crystal; symmetry; theory; remark; result
ordered NbAs0.5P0.5; Imm2, orthorhombic; PBEsol; -; "cell volume (8 atoms) 130.7 Å³; volume per atom 16.33 Å³"
AlMn2Ge2; Cmce, orthorhombic; r²SCAN; -; cell volume (40 atoms) 579.2 Å³
FeCo; Pm-3m, cubic; PBEsol; -; cell volume (2 atoms) 21.89 Å³
Bi2AgLiS4; P2/m, monoclinic; r²SCAN; -; "cell volume 176.2 Å³; number of atoms in the cell 8"
Cu14PdGe; Amm2, orthorhombic; r²SCAN; -; "cell volume (32 atoms) 381.1 Å³; volume per atom 11.91 Å³"
WAl2O6; Pbcn, orthorhombic; r2SCAN+U; -; "cell volume 350.3 Å³; number of atoms in the cell 36"
MoWC; I-4m2, tetragonal; PBEsol; -; "cell volume 145.6 Å³; number of formula units Z 4; volume per atom 12.13 Å³"
CaMgSi; Pnma; PBEsol; -; "cell volume 267.6 Å³; number of formula units Z 4; volume per atom 22.30 Å³"
HgZn2K3Sb3; R32, rhombohedral; revPBE+D3(BJ); -; "cell volume (hexagonal axes) 857.7 Å³; number of atoms in the cell 27"
Ta2NiAl3; R-3m; r²SCAN; -; "cell volume (hexagonal axes, 18 atoms) 262.9 Å³; volume per atom 14.61 Å³"
ZnBaGe2Se6; P1, triclinic; PBEsol; -; cell volume (20 atoms) 515.4 Å³
KTlAl2Te4; Cc; r²SCAN; -; cell volume (64 atoms) 2273 Å³
CaC2N2Se2; C2/c; PBEsol+D3(BJ); -; cell volume (Z = 4) 484.1 Å³
ScAs3S6; P1, triclinic; r2SCAN+rVV10; -; "cell volume 1970 Å³; number of formula units Z 8"
samarium digermanate pyrochlore; -; r²SCAN; -; "cell volume 1020 Å³; number of formula units Z 8"
VTl3Se2S2; Fmm2, orthorhombic; PBEsol; -; "cell volume (Z = 4) 858.6 Å³; volume per atom 26.83 Å³"
MoTaS2Te2; P3m1, trigonal; optB88-vdW; -; cell volume (Z = 1) 139.7 Å³
Ca3AlAsO3; P63/mmc; r2SCAN+D4; -; cell volume (16 atoms) 311.2 Å³
Zn2Pd4Ba3; C2/m, monoclinic; r²SCAN; -; "cell volume 453.2 Å³; number of atoms in the cell 18"
C10H4Cl2N4S4; P21/c, monoclinic; rVV10; -; cell volume (48 atoms) 663.9 Å³
AgSc3Lu2Se8; R3m, rhombohedral; MACE-MPA-0 (machine-learned potential); -; cell volume (hexagonal axes, 42 atoms) 1130 Å³
YLuS3; Cmcm; PET-MAD-S 1.6 (machine-learned potential); -; "cell volume 440.5 Å³; number of formula units Z 4"
ordered AlP0.875Sb0.125; R3m, rhombohedral; GFN1-xTB (tight binding); -; cell volume (hexagonal axes, 48 atoms) 1048 Å³
CoRbCl4; I41/a, tetragonal; r2SCAN+U; -; "cell volume 743.8 Å³; number of formula units Z 4"
SrSmCoO4; I4mm; r2SCAN+U; -; cell volume (14 atoms) 170.2 Å³
Ga2In6Te5SeS2; Cm, monoclinic; rev-vdW-DF2; -; "cell volume 1011 Å³; number of formula units Z 2"
2H-copper scandium oxide; -; rigid-ion Morse (force field); -; "cell volume 101.8 Å³; number of atoms in the cell 8"
Ge2SnTiO6; P4/mmm, tetragonal; SevenNet-0 (machine-learned potential); -; cell volume (Z = 1) 125.3 Å³
NbWS3Se; C2/m; PBE+D3(BJ); -; cell volume (24 atoms) 447.3 Å³
Be4FePb; F-43m; LAK; -; cell volume (Z = 4) 263.1 Å³
tetrahydroxydiborane; P21/c, monoclinic; B3LYP; it relaxed far from the starting structure; "cell volume 788.8 Å³; number of formula units Z 4"
Zn4Cs3Sb5O18; C2/m, monoclinic; r2SCAN+rVV10; -; "cell volume 1063 Å³; number of formula units Z 2; volume per atom 17.71 Å³"